DFT-PBE gives AlBC [P21/m, No. 11] a unit cell volume of 55.50 Å³ and a number of formula units Z of 2. DFT-HSE06 predicts that Li3Tl2Br5 [C2/m] has a unit cell volume (20 atoms) of 569.7 Å³. DFT-r2SCAN gives ZrCu4Si2 [P42/mnm] a unit cell volume (Z = 2) of 187.6 Å³. r2SCAN+rVV10 gives LaAg3Sb2 [P4/nmm] a unit cell volume (Z = 2) of 279.8 Å³.